DFT results

## Rb$_3$SrNp$_2$O$_9$ (P3m1, trigonal)
r2SCAN+U results
average Bader charge of Rb: 0.86 e
average Bader charge of Sr: 1.64 e
average Bader charge of Np: 2.86 e
average Bader charge of O: -1.10 e

## MgTi$_5$Ga$_3$ (P6$_3$/mcm, hexagonal)
r²SCAN results
average Bader charge of Mg: 1.46 e
average Bader charge of Ti: 0.87 e
average Bader charge of Ga: -1.93 e

## MgNiIr$_2$B (P4/mmm, tetragonal)
r²SCAN results
average Bader charge of Mg: 1.65 e
average Bader charge of Ni: 0.10 e
average Bader charge of Ir: -0.84 e
average Bader charge of B: -0.08 e

## CsRb$_2$Pa$_3$S$_8$ (Cm, monoclinic)
r2SCAN+rVV10 results
average Bader charge of Cs: 0.82 e
average Bader charge of Rb: 0.83 e
average Bader charge of Pa: 2.29 e
average Bader charge of S: -1.17 e

## Sc3RuSi3 (C2/m)
r²SCAN results
average Bader charge of Sc: 1.52 e
average Bader charge of Ru: -1.52 e
average Bader charge of Si: -1.01 e

## Ba$_2$GeTeSe$_5$ (Cmc2$_1$, orthorhombic)
r2SCAN+rVV10 results
average Bader charge of Ba: 1.47 e
average Bader charge of Ge: 0.79 e
average Bader charge of Te: 0.57 e
average Bader charge of Se: -0.86 e

## Pb(SeH)Br (C2/m)
r2SCAN+rVV10 results
average Bader charge of Pb: 1.06 e
average Bader charge of H: -0.05 e
average Bader charge of Se: -0.37 e
average Bader charge of Br: -0.64 e

## CaYCu$_{10}$ (Pmmm, orthorhombic)
r²SCAN results
average Bader charge of Ca: 1.39 e
average Bader charge of Y: 1.74 e
average Bader charge of Cu: -0.31 e

## LuCrO$_4$ (I4$_1$22, tetragonal)
r2SCAN+U results
average Bader charge of Lu: 2.28 e
average Bader charge of Cr: 2.11 e
average Bader charge of O: -1.10 e

## NaYAs$_2$O$_7$ (C2, monoclinic)
r²SCAN results
average Bader charge of Na: 0.90 e
average Bader charge of Y: 2.34 e
average Bader charge of As: 2.87 e
average Bader charge of O: -1.28 e

## SrCd$_2$Ga$_2$ (I4/mmm, tetragonal)
r²SCAN results
average Bader charge of Sr: 1.39 e
average Bader charge of Cd: -0.18 e
average Bader charge of Ga: -0.51 e

## C₄H₇AgN₂O₃ (C222₁)
r2SCAN+rVV10 results
average Bader charge of Ag: 0.58 e
average Bader charge of C: 0.90 e
average Bader charge of O: -1.26 e
average Bader charge of N: -1.23 e
average Bader charge of H: 0.29 e

## La2MnNi2 (Immm)
r²SCAN results
average Bader charge of La: 1.10 e
average Bader charge of Mn: -0.09 e
average Bader charge of Ni: -1.05 e

## Sr3LaTi4O12 (Amm2)
r2SCAN+U results
average Bader charge of Sr: 1.62 e
average Bader charge of La: 2.16 e
average Bader charge of Ti: 2.30 e
average Bader charge of O: -1.35 e

## BaCuCo$_2$Cl$_8$ (P$\bar{1}$, triclinic)
r2SCAN+U+rVV10 results
average Bader charge of Ba: 1.67 e
average Bader charge of Cu: 1.02 e
average Bader charge of Co: 1.22 e
average Bader charge of Cl: -0.64 e

## Y$_3$IrS$_2$ (I4/mmm, tetragonal)
r²SCAN results
average Bader charge of Y: 1.78 e
average Bader charge of Ir: -2.22 e
average Bader charge of S: -1.56 e